{"formula": "CaBeB₂O₅", "sg": "P2₁/c, monoclinic", "case": "conduction-band electrons", "xc": "HSE06+SOC", "thermoelectric power at 600 K and a carrier density of 1e+18 cm⁻³ [uV/K]": -556, "thermoelectric power at 600 K and a carrier density of 1e+19 cm⁻³ [uV/K]": -359, "thermoelectric power at 600 K and a carrier density of 1e+20 cm⁻³ [uV/K]": -178, "thermoelectric power at 600 K and a carrier density of 1e+21 cm⁻³ [uV/K]": -71}
{"formula": "Ca2(CO3)F2", "sg": "Pbcn", "case": "electrons", "xc": "r²SCAN+SOC", "thermoelectric power at 600 K and a carrier density of 1e+18 cm⁻³ [uV/K]": -788, "thermoelectric power at 600 K and a carrier density of 1e+19 cm⁻³ [uV/K]": -590, "thermoelectric power at 600 K and a carrier density of 1e+20 cm⁻³ [uV/K]": -391, "thermoelectric power at 600 K and a carrier density of 1e+21 cm⁻³ [uV/K]": -193}
{"formula": "Ba₂Bi₂O₂S₃", "sg": "C2/m, monoclinic", "case": "conduction-band electrons", "xc": "r²SCAN+SOC", "thermoelectric power at 600 K and a carrier density of 1e+18 cm⁻³ [uV/K]": -658, "thermoelectric power at 600 K and a carrier density of 1e+19 cm⁻³ [uV/K]": -460, "thermoelectric power at 600 K and a carrier density of 1e+20 cm⁻³ [uV/K]": -262, "thermoelectric power at 600 K and a carrier density of 1e+21 cm⁻³ [uV/K]": -61}
{"formula": "CaSeO₃", "sg": "P2₁/c, monoclinic", "case": "p-type carriers", "xc": "r²SCAN+SOC", "thermoelectric power at 600 K and a carrier density of 1e+18 cm⁻³ [uV/K]": 815, "thermoelectric power at 600 K and a carrier density of 1e+19 cm⁻³ [uV/K]": 616, "thermoelectric power at 600 K and a carrier density of 1e+20 cm⁻³ [uV/K]": 418, "thermoelectric power at 600 K and a carrier density of 1e+21 cm⁻³ [uV/K]": 219}
{"formula": "AgScP₂Se₆", "sg": "P-31c, trigonal", "case": "p-type carriers", "xc": "HSE06+SOC", "thermoelectric power at 600 K and a carrier density of 1e+18 cm⁻³ [uV/K]": 751, "thermoelectric power at 600 K and a carrier density of 1e+19 cm⁻³ [uV/K]": 552, "thermoelectric power at 600 K and a carrier density of 1e+20 cm⁻³ [uV/K]": 354, "thermoelectric power at 600 K and a carrier density of 1e+21 cm⁻³ [uV/K]": 162}
{"formula": "beta-RuP₄", "case": "conduction-band electrons", "xc": "r²SCAN+SOC", "remark": "The undoped crystal's own electrons and holes change the coefficient by 10 μV/K or more up to 10¹⁸ per cm³ at 900 K, and the second set's often at heavier doping and lower temperature too. Those values hang on the gap, and on giving electrons and holes the same relaxation time. r2SCAN usually makes a gap too narrow. HSE06 gives these bands a gap of 1.92 eV", "thermoelectric power at 600 K and a carrier density of 1e+18 cm⁻³ [uV/K]": -635, "thermoelectric power at 600 K and a carrier density of 1e+19 cm⁻³ [uV/K]": -439, "thermoelectric power at 600 K and a carrier density of 1e+20 cm⁻³ [uV/K]": -256, "thermoelectric power at 600 K and a carrier density of 1e+21 cm⁻³ [uV/K]": -115}
{"formula": "Ba₂TbNbO₆", "sg": "I4/m, tetragonal", "case": "p-type carriers", "xc": "r²SCAN+SOC", "thermoelectric power at 600 K and a carrier density of 1e+18 cm⁻³ [uV/K]": 844, "thermoelectric power at 600 K and a carrier density of 1e+19 cm⁻³ [uV/K]": 645, "thermoelectric power at 600 K and a carrier density of 1e+20 cm⁻³ [uV/K]": 447, "thermoelectric power at 600 K and a carrier density of 1e+21 cm⁻³ [uV/K]": 249}
{"formula": "wadeite (K₂ZrSi₃O₉)", "case": "conduction-band electrons", "xc": "r²SCAN+SOC", "thermoelectric power at 600 K and a carrier density of 1e+18 cm⁻³ [uV/K]": -612, "thermoelectric power at 600 K and a carrier density of 1e+19 cm⁻³ [uV/K]": -418, "thermoelectric power at 600 K and a carrier density of 1e+20 cm⁻³ [uV/K]": -250, "thermoelectric power at 600 K and a carrier density of 1e+21 cm⁻³ [uV/K]": -152}
{"formula": "La₃Ga₅ZrO₁₄", "sg": "P321, trigonal", "case": "p-type carriers", "xc": "HSE06+SOC", "thermoelectric power at 600 K and a carrier density of 1e+18 cm⁻³ [uV/K]": 794, "thermoelectric power at 600 K and a carrier density of 1e+19 cm⁻³ [uV/K]": 596, "thermoelectric power at 600 K and a carrier density of 1e+20 cm⁻³ [uV/K]": 397, "thermoelectric power at 600 K and a carrier density of 1e+21 cm⁻³ [uV/K]": 200}
{"formula": "Sc3IrO6", "sg": "R-3", "case": "electrons", "xc": "r²SCAN+SOC", "thermoelectric power at 600 K and a carrier density of 1e+18 cm⁻³ [uV/K]": -803, "thermoelectric power at 600 K and a carrier density of 1e+19 cm⁻³ [uV/K]": -605, "thermoelectric power at 600 K and a carrier density of 1e+20 cm⁻³ [uV/K]": -406, "thermoelectric power at 600 K and a carrier density of 1e+21 cm⁻³ [uV/K]": -207}
{"formula": "Ta₃O₆N", "sg": "Cm, monoclinic", "case": "conduction-band electrons", "xc": "HSE06+SOC", "thermoelectric power at 600 K and a carrier density of 1e+18 cm⁻³ [uV/K]": -586, "thermoelectric power at 600 K and a carrier density of 1e+19 cm⁻³ [uV/K]": -388, "thermoelectric power at 600 K and a carrier density of 1e+20 cm⁻³ [uV/K]": -196, "thermoelectric power at 600 K and a carrier density of 1e+21 cm⁻³ [uV/K]": -27}
{"formula": "BiScO4", "sg": "Cmmm", "case": "holes", "xc": "HSE06+SOC", "thermoelectric power at 600 K and a carrier density of 1e+18 cm⁻³ [uV/K]": 656, "thermoelectric power at 600 K and a carrier density of 1e+19 cm⁻³ [uV/K]": 459, "thermoelectric power at 600 K and a carrier density of 1e+20 cm⁻³ [uV/K]": 265, "thermoelectric power at 600 K and a carrier density of 1e+21 cm⁻³ [uV/K]": 107}
{"formula": "BiScV₂O₈", "sg": "P-3m1, trigonal", "case": "p-type carriers", "xc": "HSE06+SOC", "thermoelectric power at 600 K and a carrier density of 1e+18 cm⁻³ [uV/K]": 739, "thermoelectric power at 600 K and a carrier density of 1e+19 cm⁻³ [uV/K]": 540, "thermoelectric power at 600 K and a carrier density of 1e+20 cm⁻³ [uV/K]": 343, "thermoelectric power at 600 K and a carrier density of 1e+21 cm⁻³ [uV/K]": 151}
{"formula": "SrAl₂(PO₄)₂F₂", "sg": "P2₁2₁2₁, orthorhombic", "case": "conduction-band electrons", "xc": "r²SCAN+SOC", "thermoelectric power at 600 K and a carrier density of 1e+18 cm⁻³ [uV/K]": -532, "thermoelectric power at 600 K and a carrier density of 1e+19 cm⁻³ [uV/K]": -336, "thermoelectric power at 600 K and a carrier density of 1e+20 cm⁻³ [uV/K]": -152, "thermoelectric power at 600 K and a carrier density of 1e+21 cm⁻³ [uV/K]": -39}
{"formula": "Ca2ZnBi2", "sg": "Cmc21", "case": "electrons", "xc": "HSE06+SOC", "thermoelectric power at 600 K and a carrier density of 1e+18 cm⁻³ [uV/K]": -23, "thermoelectric power at 600 K and a carrier density of 1e+19 cm⁻³ [uV/K]": -34, "thermoelectric power at 600 K and a carrier density of 1e+20 cm⁻³ [uV/K]": -82, "thermoelectric power at 600 K and a carrier density of 1e+21 cm⁻³ [uV/K]": -41}
{"formula": "RbF·H2O", "sg": "Pnma", "case": "electrons", "xc": "HSE06+SOC", "thermoelectric power at 600 K and a carrier density of 1e+18 cm⁻³ [uV/K]": -495, "thermoelectric power at 600 K and a carrier density of 1e+19 cm⁻³ [uV/K]": -299, "thermoelectric power at 600 K and a carrier density of 1e+20 cm⁻³ [uV/K]": -124}
{"formula": "MgCdZn₂Te₄", "sg": "I-42m, tetragonal", "case": "conduction-band electrons", "xc": "r²SCAN+SOC", "thermoelectric power at 600 K and a carrier density of 1e+18 cm⁻³ [uV/K]": -337, "thermoelectric power at 600 K and a carrier density of 1e+19 cm⁻³ [uV/K]": -161, "thermoelectric power at 600 K and a carrier density of 1e+20 cm⁻³ [uV/K]": -89}
{"formula": "CaTa2O6", "sg": "C2/m", "case": "electrons", "xc": "HSE06+SOC", "thermoelectric power at 600 K and a carrier density of 1e+18 cm⁻³ [uV/K]": -692, "thermoelectric power at 600 K and a carrier density of 1e+19 cm⁻³ [uV/K]": -494, "thermoelectric power at 600 K and a carrier density of 1e+20 cm⁻³ [uV/K]": -302, "thermoelectric power at 600 K and a carrier density of 1e+21 cm⁻³ [uV/K]": -150}
{"formula": "BiInO3", "sg": "R3c", "case": "holes", "xc": "r²SCAN+SOC", "thermoelectric power at 600 K and a carrier density of 1e+18 cm⁻³ [uV/K]": 837, "thermoelectric power at 600 K and a carrier density of 1e+19 cm⁻³ [uV/K]": 638, "thermoelectric power at 600 K and a carrier density of 1e+20 cm⁻³ [uV/K]": 440, "thermoelectric power at 600 K and a carrier density of 1e+21 cm⁻³ [uV/K]": 242}
{"formula": "hexagonal perovskite RbMgH₃", "sg": "P6₃/mmc, hexagonal", "case": "p-type carriers", "xc": "HSE06+SOC", "thermoelectric power at 600 K and a carrier density of 1e+18 cm⁻³ [uV/K]": 667, "thermoelectric power at 600 K and a carrier density of 1e+19 cm⁻³ [uV/K]": 469, "thermoelectric power at 600 K and a carrier density of 1e+20 cm⁻³ [uV/K]": 274, "thermoelectric power at 600 K and a carrier density of 1e+21 cm⁻³ [uV/K]": 103}
{"formula": "ordered Ba₀.₂₅Sr₀.₇₅O", "sg": "Cmmm, orthorhombic", "case": "conduction-band electrons", "xc": "HSE06+SOC", "thermoelectric power at 600 K and a carrier density of 1e+18 cm⁻³ [uV/K]": -591, "thermoelectric power at 600 K and a carrier density of 1e+19 cm⁻³ [uV/K]": -394, "thermoelectric power at 600 K and a carrier density of 1e+20 cm⁻³ [uV/K]": -210, "thermoelectric power at 600 K and a carrier density of 1e+21 cm⁻³ [uV/K]": -71}
{"formula": "Ba₂ScGaO₅", "sg": "Imma, orthorhombic", "case": "p-type carriers", "xc": "r²SCAN+SOC", "thermoelectric power at 600 K and a carrier density of 1e+18 cm⁻³ [uV/K]": 699, "thermoelectric power at 600 K and a carrier density of 1e+19 cm⁻³ [uV/K]": 501, "thermoelectric power at 600 K and a carrier density of 1e+20 cm⁻³ [uV/K]": 306, "thermoelectric power at 600 K and a carrier density of 1e+21 cm⁻³ [uV/K]": 135}